DFT results

| Formula | Space group | experimental value | Method | Refraction index | Birefringence Δn |
|---|---|---|---|---|---|
| KLuInF7 | Amm2 | - | r2SCAN, of the electrons alone, at long wavelengths | 1.468 | 0.018 |
| CsTlI2F4 | R-3m | - | r2SCAN, of the electrons alone, at long wavelengths | 1.815 | 0.086 |
| Na3InCl4 | R3m | - | r2SCAN, of the electrons alone, at long wavelengths | 1.870 | 0.032 |
| trigonal K$_2$Zr(PO$_4$)$_2$ | P-3 | - | r2SCAN, of the electrons alone, at long wavelengths | 1.596 | 0.059 |
| monoclinic rhodium diarsenide | P2$_1$/c | - | r2SCAN, of the electrons alone, at long wavelengths | 4.986 | 0.412 |
| monoclinic KAlSi$_2$O$_6$ | C2 | KAlSi2O6 (leucite, I41/a): refractive index 1.509 (at 589 nm, natural crystal, slightly sodic), size of the birefringence 0.001 (single crystal, at 589 nm) | r2SCAN, of the electrons alone, at long wavelengths | 1.484 | 0.003 |
| NaOH·H2O | Pna21 | - | r2SCAN, of the electrons alone, at long wavelengths | 1.487 | 0.045 |
| monoclinic ordered Zr$_{0.5}$Ti$_{0.5}$Se$_2$ | P2/c | - | r2SCAN, of the electrons alone, at long wavelengths | 3.960 | 1.498 |
| cubic BiScKr$_2$F$_6$ | Fm-3m | - | r2SCAN, of the electrons alone, at long wavelengths | 1.680 | 0.000 |
| monoclinic AgBiO$_2$ | P2$_1$/m | - | r2SCAN, of the electrons alone, at long wavelengths | 2.392 | 0.252 |
| monoclinic Cs$_2$ZrSnTe$_4$ | P2/c | - | r2SCAN, of the electrons alone, at long wavelengths | 3.181 | 1.227 |
| orthorhombic Tm$_3$ScTe$_6$ | Fdd2 | - | r2SCAN, of the electrons alone, at long wavelengths | 2.951 | 0.085 |